DFT results

compound  space group  functional  result
NiIrSc₂  Cmmm, #65  PBEsol+DMFT  linear specific heat coefficient γ 5.652 mJ/(mol K²)
La₄SbTe₇  P-4m2, #115  r2SCAN+rVV10  energy above the hull (EAH) 1 meV atom⁻¹; cohesive energy 4.71 eV/atom; density of states at the Fermi level 0.16 per eV per atom; bare electronic specific heat coefficient γ 4.6 mJ/(mol K²); calculated density 6.88 g/cm3; energy of formation including the spin-orbit interaction -1.606 eV/atom